r²SCAN shifted to the HSE06 gap run on monoclinic IrCuF6 [C2/c] finished: long-wavelength limit of the optical refractive index n∞ = 2.07, electronic contribution to the dielectric constant = 4.28, refractive index at a wavelength of 589 nm = 2.86, long-wavelength birefringence = 0.134, birefringence Δn at 589 nm = 0.504, direct absorption onset at α = 1 μm⁻¹ = 2.08 eV
r²SCAN+rVV10 shifted to the HSE06 gap run on monoclinic C9H11NO3S [P21/m] finished: long-wavelength limit of the optical refractive index n∞ = 1.75, electronic contribution to the dielectric constant = 3.06, refractive index at a wavelength of 589 nm = 1.80, long-wavelength birefringence = 0.346, birefringence Δn at 589 nm = 0.410, constringence = 18
r²SCAN shifted to the HSE06 gap run on LiNdOSe [P4/nmm] finished: long-wavelength limit of the optical refractive index n∞ = 2.25, electronic contribution to the dielectric constant = 5.04, refractive index at a wavelength of 589 nm = 2.34, long-wavelength birefringence = 0.088, birefringence Δn at 589 nm = 0.101, constringence = 19
r²SCAN shifted to the HSE06 gap run on tetragonal IrY2O6 [P42/mnm] finished: long-wavelength limit of the optical refractive index n∞ = 2.48, electronic contribution to the dielectric constant = 6.13, refractive index at a wavelength of 589 nm = 2.91, long-wavelength birefringence = 0.093, birefringence Δn at 589 nm = 0.226, direct absorption onset at α = 1 μm⁻¹ = 1.89 eV
r²SCAN+rVV10 shifted to the HSE06 gap run on rhombohedral ZnK2Rb2As2 [R-3m] finished: long-wavelength limit of the optical refractive index n∞ = 2.26, electronic contribution to the dielectric constant = 5.12, refractive index at a wavelength of 589 nm = 2.71, long-wavelength birefringence = 0.450, birefringence Δn at 589 nm = 0.691, direct absorption onset at α = 1 μm⁻¹ = 2.15 eV
r²SCAN shifted to the HSE06 gap+SOC run on trigonal YPbKCl6 [P-31c] finished: long-wavelength limit of the optical refractive index n∞ = 1.78, electronic contribution to the dielectric constant = 3.16, refractive index at a wavelength of 589 nm = 1.82, long-wavelength birefringence = 0.057, birefringence Δn at 589 nm = 0.065, constringence = 25
r²SCAN shifted to the HSE06 gap run on K2Cu4Sc4S9 [C2/m] finished: long-wavelength limit of the optical refractive index n∞ = 2.65, electronic contribution to the dielectric constant = 7.01, refractive index at a wavelength of 589 nm = 2.97, long-wavelength birefringence = 0.137, birefringence Δn at 589 nm = 0.197, direct absorption onset at α = 1 μm⁻¹ = 2.15 eV
r²SCAN shifted to the HSE06 gap run on rhombohedral HfCrSc2S6 [R3] finished: long-wavelength limit of the optical refractive index n∞ = 2.95, electronic contribution to the dielectric constant = 8.68, refractive index at a wavelength of 589 nm = 2.55, long-wavelength birefringence = 0.273, birefringence Δn at 589 nm = 0.526, direct absorption onset at α = 1 μm⁻¹ = 1.56 eV
r²SCAN shifted to the HSE06 gap run on weberite-type NbGd3O7 [C2221] finished: long-wavelength limit of the optical refractive index n∞ = 2.08, electronic contribution to the dielectric constant = 4.34, refractive index at a wavelength of 589 nm = 2.13, long-wavelength birefringence = 0.061, birefringence Δn at 589 nm = 0.068, constringence = 33
r²SCAN shifted to the HSE06 gap run on monoclinic RaZrAs2O8 [C2/m] finished: long-wavelength limit of the optical refractive index n∞ = 1.73, electronic contribution to the dielectric constant = 2.98, refractive index at a wavelength of 589 nm = 1.75, long-wavelength birefringence = 0.041, birefringence Δn at 589 nm = 0.043, constringence = 49
r²SCAN shifted to the HSE06 gap run on hexagonal LaPoF [P63/mmc] finished: long-wavelength limit of the optical refractive index n∞ = 2.81, electronic contribution to the dielectric constant = 7.88, refractive index at a wavelength of 589 nm = 3.18, long-wavelength birefringence = 0.207, birefringence Δn at 589 nm = 0.424, direct absorption onset at α = 1 μm⁻¹ = 1.38 eV
r²SCAN+U shifted to the HSE06 gap run on trigonal CoZnTeO6 [P-31c] finished: long-wavelength limit of the optical refractive index n∞ = 2.36, electronic contribution to the dielectric constant = 5.59, refractive index at a wavelength of 589 nm = 2.57, long-wavelength birefringence = 0.239, birefringence Δn at 589 nm = 0.307, direct absorption onset at α = 1 μm⁻¹ = 2.63 eV